compound	space group	method	result
InGaSbAs	Pmc21	r2SCAN	conventional cell volume (8 atoms) 229.1 Å³; volume per atom 28.63 Å³
MoSi	Pm-3m	LDA	conventional cell volume (Z = 1) 27.20 Å³; volume per atom 13.60 Å³
gold(I) chloride	P42/ncm	r2SCAN+D4	conventional cell volume (8 atoms) 199.2 Å³
Ni6In2Sn3Sb	Pmm2	LDA	conventional cell volume (12 atoms) 196.1 Å³
Cu2AgP2	P-1	r2SCAN+rVV10	conventional cell volume 155.7 Å³; number of atoms in the cell 10
Ti2GeN	R-3m	r2SCAN+SOC	conventional cell volume (hexagonal axes) 155.4 Å³; number of atoms in the cell 12
Cu2In3Sb2	C2/m	PET-MAD-S 1.6 (machine-learned potential)	conventional cell volume 310.9 Å³; number of atoms in the cell 14; volume per atom 22.21 Å³
CaSnO2	P4mm	PBE	conventional cell volume (Z = 1) 74.99 Å³